First-principles data

Calculations on Fm-3m Ca(111) on P-3m1 MgBr2(0001) with r²SCAN+rVV10 with HSE06 band edges (remark: this method failed a lab check: a barrier's change between two metals on one substrate) yield an n-type Schottky barrier of -0.0808 eV and a p-type Schottky barrier of 5.54 eV. Calculations on RuAl(110) on LiAlO2(100) (γ-LiAlO2 structure) with r²SCAN+rVV10 with HSE06 band edges yield an n-type Schottky barrier of 2.71 eV.